First-principles data

Task: estimate the r²SCAN with HSE06 band edges result for interstitial O in Bi12TiO20 (I23) (remark: further charges may be stable).
Answer: transition level below conduction band (+2/0) 2.55 eV, transition level above valence band (0/-2) 1.46 eV and transition level below conduction band (0/-2) 2.07 eV